Computed values

1. C4H6N2O [C2/c, No. 15]: r2SCAN with spin–orbit coupling valence spin splitting 0.00 meV, valence spin splitting coefficient α 0.00 eV Å, conduction spin splitting 0.00 meV, conduction spin splitting coefficient α 0.00 eV Å
2. CaMnOS [P6_3mc, No. 186]: r2SCAN meta-GGA energy above hull 0.0 meV/atom, cohesive energy 4.97 eV/atom, density 3.34 g/cm³
3. SrCaSn (100)/CaAl4O7 (100): r2SCAN+rVV10 with HSE06 band edges valence offset (film less substrate) 4.30 eV, conduction offset (film less substrate) -0.96 eV
4. Hf4GaC2Se [P-6m2, No. 187]: r2SCAN meta-GGA field gradient Vzz (Se) 11.0 ×10²¹ V/m², field gradient's asymmetry (Se) 0.00
5. Ba2LaGaS5 [P-1, No. 2]: r2SCAN+rVV10 shifted to the HSE06 gap onset of direct absorption at 1 per μm 3.71 eV, calculated onset above band gap 0.57 eV, onset of direct absorption at 10 per μm 4.20 eV, direct absorption at 589 nm 0.00 per μm, efficiency of an ideal solar cell 0.5 μm thick by direct absorption 0.6 %
6. Hf2C [Pnma, No. 62]: r2SCAN meta-GGA resistivity times mean free path along worst axis 29.2 ×10⁻¹⁶ Ω m²
7. K3Ta2BiO9 [P-3m1]: DFT (PBEsol) lowest optical phonon at the zone centre (negative if imaginary) 130.3 cm⁻¹, mean electronic relative permittivity 5.537, long-wavelength refractive index (mean over directions) 2.353
8. Mo4MnGaSe8 [F-43m, No. 216], under biaxial strain of -2% in the (111) plane: r2SCAN meta-GGA (remark: doubtful: so small a gap may close between the k-points) calculated band gap 0.1 eV
9. Zn4SeTe2S [Cm], +1.6% uniaxial strain along [001], other dimensions held: HSE06 hybrid DFT mean distance to the nearest neighbour 2.485 Å, shortest distance from Zn to its first shell of neighbours 2.380 Å, longest distance from Zn to its first shell of neighbours 2.686 Å
10. NbKrF7 [P21/c]: r2SCAN meta-GGA electronic permittivity by r2SCAN 2.34
11. yttrium monoselenide (YSe) [P6_3/mmc, No. 194]: r2SCAN meta-GGA interband ε2 (3 eV) 1.7, interband ε2 (5 eV) 6.8
12. CsTlVCl6 [C2]: r2SCAN+U+rVV10 mean Bader basin volume (Cs) 39.3 Å³, mean Bader basin volume (Tl) 31.8 Å³, mean Bader basin volume (V) 8.4 Å³, mean Bader basin volume (Cl) 31.2 Å³
13. Ca2ZrNi9 [R-3m, No. 166]: r2SCAN with spin–orbit coupling spin magnetisation 0.16 T
14. Y4In3GaSe2 [Pm], +1.6% uniaxial strain along [010]: HSE06 hybrid DFT density of states within about 0.2 eV of the Fermi level 0.192 states/eV per atom, energy relative to the unstrained cell 1.934 meV/atom, uniaxial stress, positive in tension 1.593 GPa
15. La5CuGa4 [P4/mmm, No. 123]: r2SCAN meta-GGA bulk modulus 54 GPa
16. ZnCd2Se3 [P3m1, No. 156], -1% strain applied along the [0001] axis: PBEsol+U energy relative to the unstrained cell 0.596 meV/atom, uniaxial stress, positive in tension -0.720 GPa
17. ScTiTaO6 [P4_2nm, No. 102], electrons in the conduction band: HSE06 with spin–orbit coupling highest power factor over relaxation time (300 K) 15 ×10¹⁰ W/(m K² s), highest power factor over relaxation time (600 K) 29 ×10¹⁰ W/(m K² s), highest power factor over relaxation time (900 K) 35 ×10¹⁰ W/(m K² s)
18. Y8GaAs3Se4 [R-3m]: r2SCAN meta-GGA resistivity times mean free path along worst axis 29.3 ×10⁻¹⁶ Ω m²
19. (100) BaAl2Si2 surface [Pnma, No. 62], terminated by half a plane of Ba, with Si beneath: r2SCAN meta-GGA surface energy 0.9 J/m²
20. NaGaPH [P3m1, No. 156]: r2SCAN meta-GGA hole mass (in the ab plane) 0.36 m_e, hole mass (along c) 42 m_e
21. Cu2Au4O3 [P-3m1, No. 164]: r2SCAN meta-GGA formation energy -0.4 eV per atom
22. C2H2N6O4 [P21/c], at 2 GPa: HSE06+D3(BJ) calculated smallest direct gap 4.822 eV
23. Sr3AlO [Pm-3m, No. 221]: r2SCAN+rVV10 states at the Fermi level per eV per atom of its element (Sr 4d) 0.33, states at the Fermi level per eV per atom of its element (Al 3p) 0.87, states at the Fermi level per eV per atom of its element (O 2p) 0.004
24. Rb3GdI4Br2 [C2, No. 5]: r2SCAN+rVV10 highest phonon frequency 166 cm-1, highest longitudinal phonon frequency at gamma 166 cm-1